At the r2SCAN+rVV10 level, P-3m1 La2O3(0001) on I41/a SrMoO4(112) shows an ideal work of separation of 1.11 J/m2, a closest atomic contact across the interface of 2.23 angstrom and an interfacial dipole of -0.493 eV.

According to r2SCAN+rVV10, Fm-3m Ag(111) on Pa-3 PdAs2(100), fit 3 has an ideal work of separation of 1.70 J/m2, a closest atomic contact across the interface of 2.50 angstrom and a Φ(Ag) − Φ(PdAs2) of -0.602 eV.

At the r2SCAN+rVV10 level, the iridium(111)/yttrium monosilicide (111) interface (remark: this method failed its lab check) shows an ideal work of separation of 3.85 J/m2, an effective work of adhesion min(W_sep, 2γ_metal) of 3.85 J/m2 and a wetting angle of 71 degrees.

At the r2SCAN+rVV10 level, ditungsten carbide (101) on a TbNiSb(110) substrate (remark: this method failed a lab check: work of separation) shows an ideal work of separation of 3.08 J/m2.

At the r2SCAN+rVV10 level, Al3Sc(111) on SnO2(101) (rutile structure) (remark: this method failed its lab check) shows an ideal work of separation of 2.57 J/m2, an effective work of adhesion min(W_sep, 2γ_metal) of 2.57 J/m2 and a wetting angle of 44 degrees.

According to r2SCAN+rVV10, AlGaAs2(100) [zincblende (110)] on a barium orthovanadate (01-12) substrate has an ideal work of separation of 1.32 J/m2, a closest atomic contact across the interface of 1.85 angstrom and an interfacial dipole of 2.54 eV.

According to r2SCAN+rVV10, tin(110) on a zirconium nitride (100) substrate has an ideal work of separation of 1.40 J/m2, a closest atomic contact across the interface of 2.73 angstrom and a Φ(Sn) − Φ(ZrN) of 2.37 eV.

According to r2SCAN+rVV10, P63/mmc C(0001) on P4/nmm LaSF(001) (remark: this method failed a lab check: work of separation) has an ideal work of separation of 0.29 J/m2.

According to r2SCAN+rVV10, Li2AgSb(100) on an indium antimonide (100) substrate, coincidence cell 2 has an ideal work of separation of 1.38 J/m2, a closest atomic contact across the interface of 2.76 angstrom and an interfacial dipole of -0.809 eV.

At the r2SCAN+rVV10 level, lead sesquioxide (100) on a calcium titanate (001) substrate shows an ideal work of separation of 0.737 J/m2, a closest atomic contact across the interface of 2.32 angstrom and an interfacial dipole of 0.177 eV.

At the r2SCAN+rVV10 level, Fm-3m Cu(110) on F-43m CuI(110) (remark: this method failed a lab check: work of separation) shows an ideal work of separation of 1.28 J/m2.

At the r2SCAN+rVV10 level, cadmium(10-10) on a tetraindium triselenide (010) substrate (remark: this method failed a lab check: work of separation) shows an ideal work of separation of 0.362 J/m2.

According to r2SCAN+rVV10, iridium oxide (110) on a strontium indate (001) substrate (remark: this method failed a lab check: work of separation) has an ideal work of separation of 1.65 J/m2.

According to r2SCAN+rVV10, barium fluoride (111) on a GaO2H(100) substrate, coincidence cell 2 has an ideal work of separation of 0.581 J/m2, a closest atomic contact across the interface of 1.73 angstrom and an interfacial dipole of -1.52 eV.

According to r2SCAN+rVV10, molybdenum monoboride (001) on a SmRh(100) substrate has an ideal work of separation of 3.98 J/m2, a closest atomic contact across the interface of 2.03 angstrom and a Φ(MoB) − Φ(SmRh) of 0.55 eV.

According to r2SCAN+rVV10, InGaSb2(100) [zincblende (110)] on an indium antimonide (110) substrate has a work of separation W_sep of 1.16 J/m2, a minimum atom–atom separation across the interface of 2.67 angstrom and an interfacial dipole of 0.11 eV.

At the r2SCAN+rVV10 level, chromium dioxide (100) on a pentatitanium trisilicide (10-10) substrate shows an ideal work of separation of 5.32 J/m2, a closest atomic contact across the interface of 1.97 angstrom and a Φ(CrO2) − Φ(Ti5Si3) of 2.66 eV.

According to r2SCAN+rVV10, cubic cadmium sulfide (110) on a tetragonal barium titanate (110) substrate, coincidence cell 2 has an ideal work of separation of 1.14 J/m2, a closest atomic contact across the interface of 2.46 angstrom and an interfacial dipole of 1.03 eV.

According to r2SCAN+rVV10, Fm-3m LaSe(100) on P42/mnm SnO2(100) (remark: this method failed a lab check: work of separation) has an ideal work of separation of 2.42 J/m2.

At the r2SCAN+rVV10 level, hexagonal cadmium sulfide (0001)A on a ferric oxide (0001) substrate shows an ideal work of separation of 1.15 J/m2, a closest atomic contact across the interface of 2.30 angstrom and an interfacial dipole of 0.59 eV.

At the r2SCAN+rVV10 level, Ti2AlN(0001) on a disilicon dinitride oxide (110) substrate (remark: this method failed a lab check: work of separation) shows an ideal work of separation of 2.98 J/m2.

At the r2SCAN+rVV10 level, PrCuS2(001) on a copper gallium sulfide (101) substrate shows an ideal work of separation of 0.955 J/m2, a closest atomic contact across the interface of 2.27 angstrom and an interfacial dipole of -0.891 eV.

At the r2SCAN+rVV10 level, Bi4Se3(0001) on a Cu3Au(110) substrate shows an ideal work of separation of 1.20 J/m2, a closest atomic contact across the interface of 2.79 angstrom and a Φ(Bi4Se3) − Φ(Cu3Au) of -0.395 eV.

According to r2SCAN+rVV10, P63/mmc Co(0001) on Cmc21 MoP2(111), fit 4 has an ideal work of separation of 3.59 J/m2, a closest atomic contact across the interface of 2.19 angstrom and a Φ(Co) − Φ(MoP2) of -0.00459 eV.